First-principles data

compound & symmetry & method & remark & result \\
\hline
NbFeRuPt & Pmmm & r2SCAN meta-GGA & - & energy above the convex hull 55 meV atom⁻¹; energy of cohesion 6.14 eV per atom; density of states at the Fermi level 0.46 per eV per atom; Sommerfeld parameter γ from the bare DOS at EF 4.32 mJ/(mol K²); crystal density 12.67 g/cm^3; spin-orbit-corrected formation energy per atom -0.370 eV per atom \\
DyRhZn & Pnma & r2SCAN meta-GGA & - & energy above the convex hull 0.0 meV atom⁻¹; density of states at the Fermi level 0.44 per eV per atom; Sommerfeld parameter γ from the bare DOS at EF 3.12 mJ/(mol K²); crystal density 9.93 g/cm^3 \\
ErPa4O10 & I4/m & r2SCAN meta-GGA & 4f levels left out & energy above the convex hull 0.0 meV atom⁻¹; density of states at the Fermi level 0.32 per eV per atom; Sommerfeld parameter γ from the bare DOS at EF 11.2 mJ/(mol K²); crystal density 10.43 g/cm^3; net moment of the non-4f electrons 3 μB per formula unit \\
Y6RhCu5 & Cmmm & r2SCAN meta-GGA & - & energy above the convex hull 23 meV atom⁻¹; energy of cohesion 4.47 eV per atom; density of states at the Fermi level 0.65 per eV per atom; Sommerfeld parameter γ from the bare DOS at EF 18.4 mJ/(mol K²); crystal density 6.40 g/cm^3 \\
Gd2Cu2In & P4/mbm & r2SCAN meta-GGA & - & energy above the convex hull 0.0 meV atom⁻¹; energy of cohesion 4.03 eV per atom; density of states at the Fermi level 0.48 per eV per atom; Sommerfeld parameter γ from the bare DOS at EF 5.70 mJ/(mol K²); crystal density 8.56 g/cm^3 \\
Y3Rh3Ga8 & Immm & r2SCAN meta-GGA & - & energy above the convex hull 43 meV atom⁻¹; energy of cohesion 4.45 eV per atom; density of states at the Fermi level 0.51 per eV per atom; Sommerfeld parameter γ from the bare DOS at EF 16.8 mJ/(mol K²); crystal density 7.54 g/cm^3 \\
La2RhZn2 & C2/m & r2SCAN meta-GGA & - & energy above the convex hull 19 meV atom⁻¹; energy of cohesion 3.80 eV per atom; density of states at the Fermi level 0.72 per eV per atom; Sommerfeld parameter γ from the bare DOS at EF 8.45 mJ/(mol K²); crystal density 6.96 g/cm^3 \\
Th2Zn17-type Y2Fe17N3 & - & r2SCAN meta-GGA & - & energy above the convex hull 116 meV atom⁻¹; energy of cohesion 4.90 eV per atom; density of states at the Fermi level 0.41 per eV per atom; Sommerfeld parameter γ from the bare DOS at EF 21.6 mJ/(mol K²); crystal density 7.08 g/cm^3 \\
Y3Au4Ga2 & C2/m & r2SCAN meta-GGA & - & energy above the convex hull 30 meV atom⁻¹; energy of cohesion 4.42 eV per atom; density of states at the Fermi level 0.46 per eV per atom; Sommerfeld parameter γ from the bare DOS at EF 9.81 mJ/(mol K²); crystal density 10.51 g/cm^3; spin-orbit-corrected formation energy per atom -0.921 eV per atom \\
Ti2Ta2Mo & C2/m & r2SCAN meta-GGA & - & energy above the convex hull 47 meV atom⁻¹; energy of cohesion 6.23 eV per atom; density of states at the Fermi level 1.12 per eV per atom; Sommerfeld parameter γ from the bare DOS at EF 13.15 mJ/(mol K²); crystal density 10.78 g/cm^3; spin-orbit-corrected formation energy per atom -0.054 eV per atom \\
Pd5CuAg4 & P4/mmm & r2SCAN meta-GGA & - & energy above the convex hull 15 meV atom⁻¹; energy of cohesion 3.66 eV per atom; density of states at the Fermi level 0.40 per eV per atom; Sommerfeld parameter γ from the bare DOS at EF 9.5 mJ/(mol K²); crystal density 11.04 g/cm^3 \\
Mg8PdCu2 & C2/m & r2SCAN meta-GGA & - & energy above the convex hull 56 meV atom⁻¹; energy of cohesion 2.48 eV per atom; density of states at the Fermi level 0.33 per eV per atom; Sommerfeld parameter γ from the bare DOS at EF 8.6 mJ/(mol K²); crystal density 3.48 g/cm^3 \\
Ca2Rh2CuSi3 & Amm2 & r2SCAN meta-GGA & - & energy above the convex hull 0.0 meV atom⁻¹; energy of cohesion 4.94 eV per atom; density of states at the Fermi level 0.32 per eV per atom; Sommerfeld parameter γ from the bare DOS at EF 6.08 mJ/(mol K²); crystal density 5.12 g/cm^3 \\
Sr2RhCu & R3m & r2SCAN+rVV10 & - & energy above the convex hull 0.0 meV atom⁻¹; energy of cohesion 3.64 eV per atom; density of states at the Fermi level 0.59 per eV per atom; Sommerfeld parameter γ from the bare DOS at EF 5.56 mJ/(mol K²); crystal density 4.64 g/cm^3 \\
K3CePa2O9 & P-3m1 & r2SCAN meta-GGA & - & energy above the convex hull 70 meV atom⁻¹; energy of cohesion 6.08 eV per atom; density of states at the Fermi level 0.54 per eV per atom; Sommerfeld parameter γ from the bare DOS at EF 19.1 mJ/(mol K²); crystal density 5.77 g/cm^3; spin-orbit-corrected formation energy per atom -3.124 eV per atom \\
Ti2Cr3Si & P63/mmc & r2SCAN meta-GGA & - & energy above the convex hull 140 meV atom⁻¹; energy of cohesion 4.30 eV per atom; density of states at the Fermi level 0.89 per eV per atom; Sommerfeld parameter γ from the bare DOS at EF 12.54 mJ/(mol K²); crystal density 5.86 g/cm^3 \\
Mg3MnTa3N8 & R-3m & r2SCAN meta-GGA & - & energy above the convex hull 83 meV atom⁻¹; energy of cohesion 5.83 eV per atom; density of states at the Fermi level 0.16 per eV per atom; Sommerfeld parameter γ from the bare DOS at EF 5.7 mJ/(mol K²); crystal density 8.08 g/cm^3; spin-orbit-corrected formation energy per atom -1.126 eV per atom \\
Cm3P2S & Immm & r2SCAN meta-GGA & - & energy above the convex hull 0.0 meV atom⁻¹; energy of cohesion 5.40 eV per atom; density of states at the Fermi level 0.27 per eV per atom; Sommerfeld parameter γ from the bare DOS at EF 0.76 ×10⁻⁴ k_B/K per atom; crystal density 9.78 g/cm^3; net magnetic moment 0.00 μB per formula unit \\
BaAuInGe2 & I4mm & r2SCAN meta-GGA & - & energy above the convex hull 57 meV atom⁻¹; energy of cohesion 3.61 eV per atom; density of states at the Fermi level 0.32 per eV per atom; Sommerfeld parameter γ from the bare DOS at EF 3.75 mJ/(mol K²); crystal density 8.00 g/cm^3; spin-orbit-corrected formation energy per atom -0.503 eV per atom \\
Nb2VMn5B2 & P4/mbm & r2SCAN meta-GGA & - & energy above the convex hull 109 meV atom⁻¹; energy of cohesion 4.89 eV per atom; density of states at the Fermi level 0.52 per eV per atom; Sommerfeld parameter γ from the bare DOS at EF 12.2 mJ/(mol K²); crystal density 7.52 g/cm^3 \\
La2Co3Ru & Cm & r2SCAN meta-GGA & - & energy above the convex hull 151 meV atom⁻¹; energy of cohesion 4.73 eV per atom; density of states at the Fermi level 0.74 per eV per atom; Sommerfeld parameter γ from the bare DOS at EF 10.38 mJ/(mol K²); crystal density 8.72 g/cm^3 \\
CoNiP & F-43m & r2SCAN meta-GGA & - & energy above the convex hull 0.0 meV atom⁻¹; energy of cohesion 4.76 eV per atom; density of states at the Fermi level 0.41 per eV per atom; Sommerfeld parameter γ from the bare DOS at EF 2.91 mJ/(mol K²); crystal density 7.18 g/cm^3 \\
La2Pt2Ga & Cmmm & r2SCAN meta-GGA & - & energy above the convex hull 86 meV atom⁻¹; energy of cohesion 5.51 eV per atom; density of states at the Fermi level 0.62 per eV per atom; Sommerfeld parameter γ from the bare DOS at EF 7.35 mJ/(mol K²); crystal density 10.14 g/cm^3; spin-orbit-corrected formation energy per atom -1.065 eV per atom \\
Hf3ZrO & Pm-3m & r2SCAN meta-GGA & - & energy above the convex hull 88 meV atom⁻¹; energy of cohesion 6.64 eV per atom; density of states at the Fermi level 0.63 per eV per atom; Sommerfeld parameter γ from the bare DOS at EF 7.35 mJ/(mol K²); crystal density 11.63 g/cm^3; spin-orbit-corrected formation energy per atom -1.112 eV per atom \\
Zr4GaSb & P4/mcc & r2SCAN meta-GGA & - & energy above the convex hull 81 meV atom⁻¹; energy of cohesion 5.30 eV per atom; density of states at the Fermi level 0.51 per eV per atom; Sommerfeld parameter γ from the bare DOS at EF 7.20 mJ/(mol K²); crystal density 7.14 g/cm^3; spin-orbit-corrected formation energy per atom -0.604 eV per atom \\
BaCa3Pt & I4mm & r2SCAN+rVV10 & - & energy above the convex hull 39 meV atom⁻¹; energy of cohesion 3.45 eV per atom; density of states at the Fermi level 0.42 per eV per atom; Sommerfeld parameter γ from the bare DOS at EF 4.95 mJ/(mol K²); crystal density 3.86 g/cm^3; spin-orbit-corrected formation energy per atom -0.427 eV per atom \\
Ti5In4 & I4/mmm & r2SCAN meta-GGA & - & energy above the convex hull 76 meV atom⁻¹; energy of cohesion 3.84 eV per atom; density of states at the Fermi level 0.55 per eV per atom; Sommerfeld parameter γ from the bare DOS at EF 11.61 mJ/(mol K²); crystal density 6.76 g/cm^3 \\
NpPu2F8 & C2/m & r2SCAN meta-GGA & - & energy above the convex hull 32 meV atom⁻¹; energy of cohesion 5.67 eV per atom; density of states at the Fermi level 0.83 per eV per atom; Sommerfeld parameter γ from the bare DOS at EF 21.6 mJ/(mol K²); crystal density 9.60 g/cm^3; spin-orbit-corrected formation energy per atom -3.969 eV per atom \\
BaPdZnSn2 & I-4m2 & r2SCAN meta-GGA & - & energy above the convex hull 67 meV atom⁻¹; energy of cohesion 3.41 eV per atom; density of states at the Fermi level 0.37 per eV per atom; Sommerfeld parameter γ from the bare DOS at EF 4.35 mJ/(mol K²); crystal density 7.17 g/cm^3; spin-orbit-corrected formation energy per atom -0.587 eV per atom \\
Ca2FeRuB2 & P-4m2 & r2SCAN+rVV10 & - & energy above the convex hull 55 meV atom⁻¹; energy of cohesion 5.01 eV per atom; density of states at the Fermi level 0.33 per eV per atom; Sommerfeld parameter γ from the bare DOS at EF 4.68 mJ/(mol K²); crystal density 3.81 g/cm^3 \\
Hf2Pt9Al & P4/mmm & r2SCAN meta-GGA & - & energy above the convex hull 0.0 meV atom⁻¹; energy of cohesion 6.64 eV per atom; density of states at the Fermi level 0.33 per eV per atom; Sommerfeld parameter γ from the bare DOS at EF 9.2 mJ/(mol K²); crystal density 18.94 g/cm^3; spin-orbit-corrected formation energy per atom -0.992 eV per atom \\
SrMgCuSi2 & I-4m2 & r2SCAN meta-GGA & - & energy above the convex hull 68 meV atom⁻¹; energy of cohesion 3.70 eV per atom; density of states at the Fermi level 0.22 per eV per atom; Sommerfeld parameter γ from the bare DOS at EF 2.65 mJ/(mol K²); crystal density 3.91 g/cm^3 \\